ordered CaBr0.5Cl1.5 (No. 166); r2SCAN+rVV10; formation energy relative to the convex hull: 24 meV per atom; cohesive energy: 4.30 eV atom⁻¹; ρ_calc: 2.57 g cm⁻³